{"formula": "EuAg2", "sg": "Imma", "xc": "r2SCAN meta-GGA", "absorption cross section per unit volume of a small sphere in water from 400 to 700 nm [μm²/μm³]": 30, "absorption cross section per unit volume of a small sphere in water from 700 to 1350 nm [μm²/μm³]": 6.0}